First-principles data

Na4CdP2 (space group Cc); r2SCAN; net moment m per formula unit 0.00 μB
CeSeH (space group P63/mmc); MGGAC; net moment m per formula unit 1.00 μB
TiRuO3 (space group R3c); r2SCAN+U; net moment m per formula unit 0.00 μB
lanarkite-type Pb2MoO5; HSE06; net moment m per formula unit 0.00 μB